## tetragonal Ca<sub>2</sub>BN<sub>2</sub> (No. 139)
r²SCAN results
volume: 18 Å³/atom

## tetragonal Au<sub>5</sub>Li<sub>4</sub> (No. 139)
r²SCAN results
volume: 16 Å³/atom

## tetragonal Nb<sub>2</sub>Ru<sub>3</sub>Al (No. 123)
MACE-MPA-0 (machine-learned potential) results
volume: 15 Å³/atom

## hexagonal Zn<sub>4</sub>InGaO<sub>7</sub> (No. 194), biaxially strained by +2.4% in the (0001) plane
MACE-MPA-0 (machine-learned potential) results
volume: 13 Å³/atom

## Mn3Fe2 (R-3m)
r²SCAN results
volume: 14 Å³/atom

## monoclinic InAlS<sub>3</sub> (No. 12)
PET-MAD-S 1.6+D3(BJ) (machine-learned potential) results
volume: 23 Å³/atom

## trigonal Sn<sub>3</sub>S<sub>4</sub>Se<sub>2</sub> (No. 156)
rVV10 results
volume: 25 Å³/atom

## trigonal LiIrS<sub>2</sub> (No. 164)
rev-vdW-DF2 results
volume: 16 Å³/atom